First-principles data

When SrBi₂O₄ (C2/m, #12) (uniaxial strain ∥ [001]: +2%, transverse dimensions constant) is calculated with r2SCAN+D3(BJ), the mean distance to the nearest neighbour is 2.128 Å, the shortest distance from Bi to its first shell of neighbours is 2.009 Å and the longest distance from Bi to its first shell of neighbours is 2.277 Å. We ran PBEsol on RbGdTe₂ (R-3m, #166) (constrained to the RbCeTe₂ lattice) and found that its mean distance to the nearest neighbour is 3.267 Å and its mean distance from the Gd site to its 6 nearest neighbours is 3.132 Å. When In₂Al₄P₃As₃ (P3m1, #156) (constrained to the Ga₂Al₄P₃As₃ lattice) is calculated with r2SCAN, the mean distance to the nearest neighbour is 2.368 Å and the mean distance from the In site to its 4 nearest neighbours is 2.482 Å. When bismuth phosphate (100) (Cmcm, #63) (7.0 Å thick film) is calculated with HSE06, the mean distance to the nearest neighbour is 1.621 Å, the distance between the film's outermost nuclei is 4.721 Å and the shortest distance between two atoms is 1.514 Å. When TiMoC (R-3m, #166) (constrained to the TiNbC lattice) is calculated with r2SCAN, the mean distance to the nearest neighbour is 2.131 Å and the mean distance from the Mo site to its 3 nearest neighbours is 2.149 Å. When Ir₈Te₅S₇ (P1, #1) ((001) plane strained biaxially by +2.4%, remaining dimensions unchanged) is calculated with r2SCAN, the mean distance to the nearest neighbour is 2.467 Å, the shortest distance from Te to its first shell of neighbours is 2.549 Å and the longest distance from Te to its first shell of neighbours is 2.660 Å. We ran r2SCAN on the (11-20) surface of Ti3TaC2N2 (R-3m) (4.6 Å film) and found that its mean distance to the nearest neighbour is 2.087 Å, its distance between the film's outermost nuclei is 3.179 Å and its shortest distance between two atoms is 2.034 Å. When potassium niobate (Amm2, #38) (+2.25% [001]/[100] shear strain) is calculated with r2SCAN, the mean distance to the nearest neighbour is 2.060 Å, the shortest distance from Nb to its first shell of neighbours is 1.874 Å and the longest distance from Nb to its first shell of neighbours is 2.186 Å.